Computed values

We ran MACE-MPA-0 (machine-learned potential) on Hf2NiSi3 in Fmmm, No. 69 and found that its conventional cell volume (Z = 8) is 749.9 Å³.
We ran r²SCAN on K2Bi2MnTe5 in Cm, No. 8 and found that its conventional cell volume is 1424 Å³ and its number of formula units Z is 4.
We ran GGA-PBE on In2GaAlO6 in Cm, No. 8 and found that its conventional cell volume is 243.8 Å³ and its number of atoms in the cell is 20.
We ran r²SCAN on Ba2Pd2H in Amm2, No. 38 and found that its conventional cell volume (Z = 2) is 243.9 Å³.
We ran rVV10 on ZrSn4S10 in C2/m and found that its conventional cell volume (30 atoms) is 707.9 Å³ and its volume per atom is 23.60 Å³.
We ran r²SCAN+rVV10 on SnGeO2 in I4mm, No. 107 and found that its conventional cell volume (32 atoms) is 493.9 Å³.
We ran HSE06 on SnS2 in P-3m1 and found that its conventional cell volume is 79.77 Å³, its number of formula units Z is 1 and its volume per atom is 26.59 Å³.
We ran r²SCAN on HfTiSi2O8 in Immm, No. 71 and found that its conventional cell volume is 230.6 Å³ and its number of formula units Z is 2.
When InAlO3 in C2/m, No. 12 is calculated with SevenNet-0+D3(BJ) (machine-learned potential), the conventional cell volume (Z = 4) is 221.9 Å³ and the volume per atom is 11.09 Å³.
We ran HSE06+D3 on carbon bisulfide in P4_2/mnm, No. 136 and found that its conventional cell volume (Z = 2) is 186.0 Å³.
When Ga2AlAsSb2 in P3m1, No. 156 is calculated with optB88-vdW, the conventional cell volume (Z = 1) is 167.6 Å³.
When AuIrF6 in P-1 is calculated with r²SCAN+rVV10, the conventional cell volume is 109.0 Å³, the number of atoms in the cell is 8 and the volume per atom is 13.62 Å³.
When RbVOCl4 in C2 is calculated with SOGGA, the conventional cell volume (Z = 2) is 347.2 Å³.
When TiMn2 in P63/mmc is calculated with HSE06, the conventional cell volume (12 atoms) is 200.9 Å³.
We ran PET-OMAD-S (machine-learned potential) on ZrSi2-type hafnium disilicide and found that its conventional cell volume (12 atoms) is 190.9 Å³.
We ran TM on MgCu2Zn in P4/mmm, No. 123 and found that its conventional cell volume is 53.32 Å³ and its number of formula units Z is 1.
When Zr3SeS5 in R3 is calculated with LDA, the conventional cell volume (hexagonal axes, 27 atoms) is 579.2 Å³ and the volume per atom is 21.45 Å³.
We ran HSE06 on K2Na2SSe in P4mm and found that its conventional cell volume is 164.8 Å³ and its number of formula units Z is 1.
When KInSi in P-6m2, No. 187 is calculated with r²SCAN, the conventional cell volume (3 atoms) is 94.56 Å³.
When Ni2CuSn in P4/mmm is calculated with r²SCAN, the conventional cell volume is 51.94 Å³, the number of formula units Z is 1 and the volume per atom is 12.98 Å³.
We ran r²SCAN+rVV10 on WGa15Si8Te8 in C2, No. 5 and found that its conventional cell volume is 1631 Å³, its number of atoms in the cell is 64 and its volume per atom is 25.49 Å³.
We ran r²SCAN on Ba3SeTe2 in P-3m1 and found that its conventional cell volume is 248.8 Å³ and its number of formula units Z is 1.
When Er4Co2InGe4 in C2/m, No. 12 is calculated with GGA-PBE, the conventional cell volume is 429.0 Å³, the number of formula units Z is 2 and the volume per atom is 19.50 Å³.
We ran Stillinger-Weber (force field) on Cd2Hg2SeTe3 in P3m1 and found that its conventional cell volume (8 atoms) is 259.1 Å³.
When KSc2O2N in P-3m1 is calculated with r²SCAN+rVV10, the conventional cell volume is 76.50 Å³, the number of atoms in the cell is 6 and the volume per atom is 12.75 Å³.
We ran r²SCAN on Ca2Au3Zn4Ga in P-4m2, No. 115 and found that its conventional cell volume is 196.3 Å³ and its number of atoms in the cell is 10.
When Ba2Cu2SbP in P-6m2, No. 187 is calculated with r²SCAN+rVV10, the conventional cell volume is 155.8 Å³ and the number of formula units Z is 1.
We ran PBE0 on beryllium carbonate in Pna2_1, No. 33 and found that its conventional cell volume is 212.2 Å³ and its number of atoms in the cell is 20.
We ran PET-OMat-S (machine-learned potential) on MgVPBr in P4/mmm, No. 123 and found that its conventional cell volume (4 atoms) is 76.86 Å³ and its volume per atom is 19.21 Å³.
We ran r²SCAN on Ti4Sn5O18 in P321, No. 150 and found that its conventional cell volume is 301.3 Å³ and its number of atoms in the cell is 27.
When Rb2BaW2O8 in R-3m, No. 166 is calculated with r²SCAN, the conventional cell volume (hexagonal axes, Z = 3) is 716.8 Å³.
We ran rev-vdW-DF2 on CdI2-type hafnium(IV) selenide and found that its conventional cell volume (3 atoms) is 74.46 Å³.